We ran GGA-PBE on ScInAl2N4 (P3m1) and found that its volume of the conventional unit cell is 104.2 Å³, its number of atoms in the cell is 8 and its volume per atom is 13.02 Å³.
When Rb2ZrClI5 (I4mm) is calculated with GGA-PBEsol, the conventional cell volume is 720.7 Å³ and the number of formula units Z is 2.
We ran r²SCAN on cubic Ca₆Ni₈Cu₈Si₇H (Fm3̄m, No. 225) and found that its unit-cell volume (120 atoms) is 1652 Å³.
When cubic ZrGeSi₄N₈ (F4̄3m, No. 216) is calculated with SCAN, the volume of the conventional unit cell is 526.7 Å³ and the number of formula units Z is 4.
When rhombohedral PbMnZrO₅ (R3, No. 146) is calculated with r²SCAN+U+rVV10, the unit cell volume (hexagonal axes, Z = 12) is 1172 Å³ and the volume per atom is 12.21 Å³.
We ran HSE06 on orthorhombic BaMgAg₂Ga (Imm2, No. 44) (remark: doubtful: it relaxed to a cell whose proportions differ from the given one's by over 8%) and found that its cell volume V is 255.7 Å³, its number of atoms in the cell is 10 and its volume per atom is 25.57 Å³.
We ran PET-OMat-S (machine-learned potential) on orthorhombic RbKBaSr₅ (Amm2, No. 38) and found that its cell volume V is 975.9 Å³ and its number of formula units Z is 2.
We ran r²SCAN on tetragonal PbTiO₂Te (P4/mmm, No. 123) and found that its cell volume V (5 atoms) is 92.84 Å³.
We ran r²SCAN on tetragonal barium titanate (P4mm, No. 99) and found that its unit cell volume is 64.92 Å³ and its number of formula units Z is 1.
We ran r²SCAN+rVV10 on monoclinic Ga₄(O₂)F₁₀ (C2/m, No. 12) and found that its unit cell volume (32 atoms) is 369.6 Å³.
When Zn3SnSe5 (Pm) is calculated with r²SCAN+rVV10, the unit cell volume (72 atoms) is 1709 Å³.
When cubic zinc selenide is calculated with GGA-PBE, the volume of the unit cell is 188.3 Å³, the number of atoms in the cell is 8 and the volume per atom is 23.54 Å³.